compound; symmetry; functional; remark; result
rocksalt lanthanum monosulfide; -; DFT (PBEsol); -; "volume of the conventional unit cell 195.8 Å³; number of atoms in the cell 8"
monoclinic Au₄Sn₂Bi₃; C2/m; PET-OMat-S (machine-learned potential); doubtful: it relaxed to a cell whose proportions differ from the given one's by over 8%; "volume of the conventional unit cell 462.3 Å³; number of atoms in the cell 18"
cubic indium nitride; F4̄3m; PET-MAD-S 1.6 (machine-learned potential); -; "volume of the conventional unit cell 124.7 Å³; number of formula units Z 4; volume per atom 15.59 Å³"
tetragonal vanadium digermanide; I4/mmm; MACE-MPA-0 (machine-learned potential); -; "volume of the conventional unit cell (6 atoms) 89.26 Å³; volume per atom 14.88 Å³"
tetragonal YMn₄Al₈; I4/mmm; DFT (r2SCAN); -; "volume of the conventional unit cell 402.2 Å³; number of atoms in the cell 26"
orthorhombic Al₂CoRh₃Ni₂; Fmmm; PET-OMat-S (machine-learned potential); -; "volume of the conventional unit cell 405.8 Å³; number of atoms in the cell 32"
cubic Mo₂Rh; Fm3̄m; DFT (PBE); -; "volume of the conventional unit cell 214.0 Å³; number of atoms in the cell 12; volume per atom 17.84 Å³"
orthorhombic BaCaCuGeSi₂; Fmmm; DFT (r2SCAN); -; "volume of the conventional unit cell 1121 Å³; number of atoms in the cell 48"
orthorhombic La₄CoBi₂; Cmmm; hybrid DFT (HSE06); -; "volume of the conventional unit cell 429.5 Å³; number of formula units Z 2"
cubic ScAu; Pm3̄m; DFT (PBEsol); -; volume of the conventional unit cell (Z = 1) 37.74 Å³
TiPt2S2Se4; P3m1; vdW-DF-cx; -; volume of the conventional unit cell (9 atoms) 181.4 Å³
tetragonal Na₄CdNiO₃; P4/mmm; DFT (r2SCAN); -; "volume of the conventional unit cell 133.0 Å³; number of formula units Z 1"